Computed values

tetragonal Ba4Zn (space group I4/m, no. 87)
functional: r2SCAN meta-GGA
lowest optical phonon frequency at Γ (imaginary shown as negative): 39.74 cm⁻¹

delta-AuSn, [0001] axis strained uniaxially by +1%
functional: PET-MAD-S 1.6 (machine-learned potential)
lowest optical phonon frequency at Γ (imaginary shown as negative): 48.97 cm⁻¹

rhombohedral Ga4Al3PAs6 (space group R3m, no. 160), [0001] axis strained uniaxially by +1.5%
functional: HSE06 hybrid DFT
lowest optical phonon frequency at Γ (imaginary shown as negative): 38.88 cm⁻¹

orthorhombic CdGePBi (space group I212121, no. 24)
functional: DFT (PBEsol)
lowest optical phonon frequency at Γ (imaginary shown as negative): 29.01 cm⁻¹

monoclinic SnSi4O9 (space group C2, no. 5)
functional: r2SCAN meta-GGA
lowest optical phonon frequency at Γ (imaginary shown as negative): 70.42 cm⁻¹
relative permittivity ε_r (electronic contribution, averaged over directions): 3.309
direction-averaged n(0): 1.819

cubic TiRh7 (space group Fm-3m, no. 225), (001)-plane biaxial strain: +3%
functional: HSE06 hybrid DFT
lowest optical phonon frequency at Γ (imaginary shown as negative): 100.8 cm⁻¹

Heusler TiCo2Al, +3.6% (001) biaxial strain, out-of-plane dimension fixed
functional: DFT (PBEsol)
lowest optical phonon frequency at Γ (imaginary shown as negative): 190.3 cm⁻¹

trigonal Mo2SnS2Se4 (space group P3m1, no. 156)
functional: rVV10
lowest optical phonon frequency at Γ (imaginary shown as negative): -57.06 cm⁻¹

cubic InN (space group F-43m, no. 216), (110)-plane biaxial strain: -3%
functional: r2SCAN meta-GGA
lowest optical phonon frequency at Γ (imaginary shown as negative): 474.4 cm⁻¹

tetragonal BaAgSeF (space group P4/nmm, no. 129), +3% uniaxial deformation along [100], cell otherwise fixed
functional: r2SCAN meta-GGA
lowest optical phonon frequency at Γ (imaginary shown as negative): 39.73 cm⁻¹

Hf5Co4Zn (space group P4/mmm)
functional: DFT (PBEsol)
lowest optical phonon frequency at Γ (imaginary shown as negative): 38.22 cm⁻¹

W2VB4 (space group Immm)
functional: r2SCAN meta-GGA
lowest optical phonon frequency at Γ (imaginary shown as negative): 147.4 cm⁻¹

TiVMo2O6 (space group R3)
functional: PET-OMat-S (machine-learned potential)
lowest optical phonon frequency at Γ (imaginary shown as negative): 171.0 cm⁻¹

orthorhombic MnCoPtNi (space group Pmmm, no. 47), (001)-plane biaxial strain: -0.75%
functional: r2SCAN meta-GGA
lowest optical phonon frequency at Γ (imaginary shown as negative): 149.2 cm⁻¹

orthorhombic AlBNAs (space group Pmm2, no. 25), using the AlBNP cell parameters
functional: r2SCAN meta-GGA
lowest optical phonon frequency at Γ (imaginary shown as negative): 203.7 cm⁻¹

tetragonal KTaAs2 (space group I-42d, no. 122)
functional: r2SCAN meta-GGA
lowest optical phonon frequency at Γ (imaginary shown as negative): 23.77 cm⁻¹

hexagonal Hf6RuTeSe (space group P-6, no. 174)
functional: PET-OMat-S (machine-learned potential)
lowest optical phonon frequency at Γ (imaginary shown as negative): 65.86 cm⁻¹

In2AlP2As (space group I-4m2), +0.8% biaxial strain in the (001) plane
functional: r2SCAN meta-GGA
lowest optical phonon frequency at Γ (imaginary shown as negative): 60.14 cm⁻¹
average lattice thermal conductivity at 300 K: 22.18 W/mK
lattice contribution to the thermal conductivity normal to the c axis at 300 K: 25.76 W/mK
lattice thermal conductivity (κ_xx + κ_yy + κ_zz)/3 at 300 K with one isotope per element: 22.22 W/mK

trigonal BiGaSeO6 (space group P312, no. 149)
functional: DFT (PBEsol)
lowest optical phonon frequency at Γ (imaginary shown as negative): 97.78 cm⁻¹
relative permittivity ε_r (electronic contribution, averaged over directions): 5.641
direction-averaged n(0): 2.375
Δn (n_e − n_o): 0.042

ZrNbV4 (space group F-43m), -1% uniaxial strain along [111]
functional: PET-OMAD-S (machine-learned potential)
lowest optical phonon frequency at Γ (imaginary shown as negative): 135.3 cm⁻¹

solid hydrogen peroxide (HO) (space group P41212, no. 92), P = 8 GPa
functional: r2SCAN+D3(BJ)
lowest optical phonon frequency at Γ (imaginary shown as negative): 133.1 cm⁻¹

Al4GeHfO10 (space group Amm2), at 5 GPa
functional: r2SCAN meta-GGA
lowest optical phonon frequency at Γ (imaginary shown as negative): 127.3 cm⁻¹

triclinic InPS3Se (space group P1, no. 1), +3% uniaxial deformation along [001], cell otherwise fixed
functional: DFT (PBEsol)
lowest optical phonon frequency at Γ (imaginary shown as negative): 60.69 cm⁻¹
relative permittivity ε_r (electronic contribution, averaged over directions): 6.266
direction-averaged n(0): 2.503

InAl3B2As6 (space group P3m1)
functional: PET-OMat-S (machine-learned potential)
lowest optical phonon frequency at Γ (imaginary shown as negative): 38.18 cm⁻¹